First-principles data

Formula, Space group, Functional, Remark, Result
orthorhombic TaNbSe5, No. 74, DFT-PBE, -, cell volume 809.1 Å³; number of atoms in the cell 28; volume per atom 28.90 Å³
orthorhombic BaCu2O4, No. 69, r²SCAN+U, -, unit cell volume (28 atoms) 438.5 Å³
hexagonal SrMg5, No. 191, mBEEF, -, unit cell volume (Z = 1) 167.2 Å³
monoclinic SrPdGa2Si, No. 5, DFT-HSE06, -, unit-cell volume (10 atoms) 194.7 Å³
monoclinic Ho(C2O4)F·4H2O, No. 15, r²SCAN+rVV10, -, volume of the unit cell (Z = 4) 828.8 Å³
Zn2P2S6, C2/m, r²SCAN+rVV10, -, unit cell volume (Z = 2) 395.8 Å³; volume per atom 19.79 Å³
BaPbHf2O6, Imm2, DFT (LDA), -, cell volume 278.7 Å³; number of atoms in the cell 20
rock-salt CaO, Fm-3m, WC, -, volume of the unit cell (Z = 4) 109.0 Å³; volume per atom 13.62 Å³
Bi2S2BrI, Pmm2, DFT (LDA), doubtful: it relaxed to a cell whose proportions differ from the given one's by over 8%, volume of the conventional unit cell 186.0 Å³; number of formula units Z 1; volume per atom 30.99 Å³
monoclinic Ti2SeS2, No. 15, HSE06+D3, -, cell volume 736.0 Å³; number of atoms in the cell 40; volume per atom 18.40 Å³
Li2BiTa3S6, C2/m, optB86b-vdW, -, volume of the unit cell 892.3 Å³; number of formula units Z 4
monoclinic CaY5P2S4, No. 12, DFT-r2SCAN, -, volume of the conventional unit cell (Z = 2) 528.2 Å³; volume per atom 22.01 Å³
tetragonal CdAgPt2In2, No. 115, DFT-r2SCAN, -, conventional cell volume 128.0 Å³; number of atoms in the cell 6
CuNi4Se5, R3m, r²SCAN+rVV10, -, cell volume V (hexagonal axes) 1452 Å³; number of formula units Z 9; volume per atom 16.13 Å³
orthorhombic BaSrGa2, No. 38, DFT-r2SCAN, -, unit cell volume 269.8 Å³; number of formula units Z 2
Se2Cl, C2/m, DFT (LDA), -, unit cell volume 284.5 Å³; number of atoms in the cell 12
hexagonal YCu4Zn, No. 187, DFT-r2SCAN, -, unit cell volume (6 atoms) 89.58 Å³; volume per atom 14.93 Å³
tetragonal TiNiSi, No. 129, DFT-PBE, -, volume of the unit cell 80.82 Å³; number of formula units Z 2
cubic Co, No. 225, PET-OMat-S (machine-learned potential), -, unit-cell volume 43.50 Å³; number of atoms in the cell 4
tetragonal WAs, No. 129, DFT-r2SCAN, -, unit cell volume (4 atoms) 62.86 Å³
quadruple perovskite CaCu3Mn4O12, No. 204, DFT-r2SCAN, -, unit cell volume (Z = 2) 370.4 Å³; volume per atom 9.260 Å³
tetragonal Mg4CdIn3, No. 123, DFT-r2SCAN, -, conventional cell volume (Z = 1) 178.6 Å³
rhombohedral InAlSb2, No. 160, DFT-PBEsol, -, unit cell volume (hexagonal axes) 382.4 Å³; number of formula units Z 3
tetragonal Ni18ThO20, No. 129, r²SCAN+U, -, unit-cell volume (78 atoms) 748.8 Å³; volume per atom 9.600 Å³
antifluorite Li2Te, -, PET-MAD-S 1.6 (machine-learned potential), -, cell volume 274.0 Å³; number of atoms in the cell 12
rhombohedral ordered Mg0.8Zn0.2Te, No. 160, DFT-PBEsol, -, unit cell volume (hexagonal axes) 966.6 Å³; number of atoms in the cell 30
hexagonal K6ZnSe4, No. 186, DFT-r2SCAN, -, volume of the unit cell (22 atoms) 708.6 Å³
orthorhombic MgSnGe4O6, No. 25, r²SCAN+rVV10, -, unit cell volume (12 atoms) 178.4 Å³; volume per atom 14.86 Å³
LaLiOS, P4/nmm, MACE-MPA-0 (machine-learned potential), -, unit cell volume 140.9 Å³; number of atoms in the cell 8
triclinic Mg3MoN4, No. 2, DFT-r2SCAN, -, unit cell volume 173.4 Å³; number of atoms in the cell 16
monoclinic Cu6As4S9, No. 4, r²SCAN+rVV10, -, cell volume 710.2 Å³; number of atoms in the cell 38
rhombohedral AuIn2Sn2Sb, No. 166, optPBE-vdW, -, "volume of the conventional unit cell (hexagonal axes, 18 atoms) 493.9 Å³"